Calculated properties

[r²SCAN+rVV10 with HSE06 band edges] orthorhombic WTe2(001)/hexagonal AlN(11-20), lattice match 3 (remark: this method failed a lab check: a barrier's change between two metals on one substrate): electron barrier height = 3.46 eV, hole barrier height = 2.18 eV
[r²SCAN+rVV10 with HSE06 band edges] TaN(10-10) [P-62m]/cubic BeTe(110) (remark: this method failed a lab check: a barrier's change between two metals on one substrate): electron barrier height = 2.02 eV, hole barrier height = 0.363 eV
[r²SCAN with HSE06 band edges] Si(111) contacted by BaGe: electron barrier height = 0.69 eV, hole barrier height = 0.43 eV
[r²SCAN+rVV10 with HSE06 band edges] cubic Pt(100)/cubic TaRuSb(100) (remark: this method failed a lab check: a barrier's change between two metals on one substrate): electron barrier height = 0.532 eV, hole barrier height = 0.715 eV
[r²SCAN with HSE06 band edges] Ni3Ge on GaN(0001) (remark: this method failed its lab check): electron barrier height = 1.38 eV, hole barrier height = 1.77 eV
[r²SCAN with HSE06 band edges] Si(001) contacted by Er3Si5, with segregated C (remark: this method failed its lab check; 4f levels left out): electron barrier height = 0.23 eV, hole barrier height = 0.89 eV
[hybrid DFT (HSE06)] TiSi(101)/Si(001) interface with N substituted for Si, 1.69×10¹⁴ per cm² (remark: another sort of site lies lower; a lone dopant may differ; an idealized interface; the same calculation in r2SCAN failed its lab check): n-type Schottky barrier height = 0.70 eV, p-type Schottky barrier height = 0.46 eV
[r²SCAN+rVV10 with HSE06 band edges] trigonal PdTe2(0001)/cubic Cs2TeCl6(111) (remark: this method failed a lab check: a barrier's change between two metals on one substrate): electron barrier height = 1.37 eV, hole barrier height = 1.82 eV
[r²SCAN+rVV10 with HSE06 band edges] hexagonal Ti3Se4(10-10)/tetragonal InGaAs2(100) [zincblende (110)] (remark: this method failed a lab check: a barrier's change between two metals on one substrate): electron barrier height = 0.28 eV, hole barrier height = 0.28 eV
[r²SCAN+rVV10 with HSE06 band edges] 1L-phosphorene/CuZn(110) (remark: this method failed a lab check: a barrier's change between two contacts, against spectra): electron barrier height = 0.491 eV, hole barrier height = 1.026 eV
[r²SCAN+rVV10 with HSE06 band edges] tetragonal ZrSiS(001)/rhombohedral NaInS2(10-14) (remark: this method failed a lab check: a barrier's change between two metals on one substrate): electron barrier height = 1.52 eV, hole barrier height = 1.29 eV
[DFT (r2SCAN)] Si impurity on the In site at the Au(001)/InP(001) interface, 1.43×10¹⁴ per cm² (remark: a nearly equal site gives another shift; the Fermi level reaches a band edge; an idealized interface; this method failed its lab check on Si and Ge): n-type Schottky barrier height = -0.18 eV, p-type Schottky barrier height = 1.21 eV
[r²SCAN+rVV10 with HSE06 band edges] orthorhombic W2C(101)/tetragonal AgAlTe2(101) (remark: this method failed a lab check: a barrier's change between two metals on one substrate): electron barrier height = 1.40 eV, hole barrier height = 0.56 eV
[r²SCAN with HSE06 band edges] Si(111) contacted by NiSi, with segregated Sn (remark: this method failed a lab check: a barrier's change on adding atoms): electron barrier height = 0.572 eV, hole barrier height = 0.547 eV
[r²SCAN+rVV10 with HSE06 band edges] monolayer HfSe2 on IrTe2 (remark: this method failed a lab check: a barrier's change between two contacts, against spectra): electron barrier height = 0.318 eV, hole barrier height = 0.818 eV
[r²SCAN+rVV10 with HSE06 band edges] P4/nmm ZrS(001) on Ia-3 Y2O3(110) (remark: this method failed a lab check: a barrier's change between two metals on one substrate): electron barrier height = 1.94 eV, hole barrier height = 3.74 eV
[r²SCAN+rVV10 with HSE06 band edges] hexagonal VP(10-10)/orthorhombic Ba2PdF6(100) (remark: this method failed a lab check: a barrier's change between two metals on one substrate): electron barrier height = 1.10 eV, hole barrier height = 2.93 eV
[r²SCAN with hybrid band edges] a-Hf0.6Zr0.4O2 on a GaAs substrate (remark: a learned potential made the glass; this method failed its lab check): E_c(insulator) - E_c(semiconductor) = 1.793 eV, E_v(semiconductor) - E_v(insulator) = 2.772 eV
[r²SCAN+rVV10 with HSE06 band edges] orthorhombic Pd2B(010)/tetragonal BaZrN2(001) (remark: this method failed a lab check: a barrier's change between two metals on one substrate): electron barrier height = 0.950 eV, hole barrier height = 1.03 eV
[r²SCAN with HSE06 band edges] SiGe(001) contacted by GdSi (remark: 4f levels left out): electron barrier height = 0.483 eV, hole barrier height = 0.552 eV
[r²SCAN+rVV10 with HSE06 band edges] cubic Ag(100)/tetragonal SrS2(112) (remark: this method failed a lab check: a barrier's change between two metals on one substrate): electron barrier height = 1.27 eV, hole barrier height = 1.10 eV
[r²SCAN with HSE06 band edges] GaAs(001) contacted by PdCu (remark: this method failed its lab check): electron barrier height = 0.66 eV, hole barrier height = 0.57 eV
[r²SCAN+rVV10 with HSE06 band edges] tetragonal TiAl(101)/tetragonal SrCu2O2(100) (remark: this method failed a lab check: a barrier's change between two metals on one substrate): electron barrier height = 1.18 eV, hole barrier height = 1.91 eV
[r²SCAN+rVV10 with HSE06 band edges] Cr(110) on an YVO4(100) substrate: electron barrier height = 0.44 eV
[r²SCAN with hybrid band edges] a-Hf0.9Nb0.1O2.05 on a GaN substrate (remark: a learned potential made the glass; this method failed a lab check: barrier for electrons): E_c(insulator) - E_c(semiconductor) = 1.754 eV
[r²SCAN with HSE06 band edges] PtAl2 on α-Ga2O3(0001) (remark: this method failed its lab check): electron barrier height = 0.13 eV, hole barrier height = 4.50 eV
[r²SCAN with HSE06 band edges] Pt2Si on CdZnTe2(001) (remark: this method failed a lab check: a barrier's change between two contacts on one III–V crystal; this method failed a lab check: a barrier's change between two nitrides or other such compounds on Si or Ge): electron barrier height = 0.808 eV, hole barrier height = 0.669 eV
[r²SCAN+rVV10 with HSE06 band edges] cubic YPt3(100)/tetragonal CaHCl(001) (remark: this method failed a lab check: a barrier's change between two metals on one substrate): electron barrier height = 2.35 eV, hole barrier height = 2.57 eV
[r²SCAN with HSE06 band edges] BeTe(110) contacted by Er (remark: this method failed a lab check: a barrier's change between two contacts on one III–V crystal; this method failed a lab check: a barrier's change between two nitrides or other such compounds on Si or Ge; 4f levels left out): electron barrier height = 0.814 eV, hole barrier height = 1.59 eV
[r²SCAN with HSE06 band edges] AlN(0001) contacted by CrSi (remark: this method failed its lab check): electron barrier height = 2.48 eV, hole barrier height = 3.13 eV
[r²SCAN with hybrid band edges] amorphous Ti0.9Si0.1O2 on 3C-SiC (remark: a learned potential made the glass; this method failed its lab check): E_c(insulator) - E_c(semiconductor) = 0.934 eV, E_v(semiconductor) - E_v(insulator) = 1.845 eV
[r²SCAN+rVV10 with HSE06 band edges] cubic TiC(100)/cubic ZnS(110) (remark: this method failed a lab check: a barrier's change between two metals on one substrate): electron barrier height = 1.92 eV, hole barrier height = 1.49 eV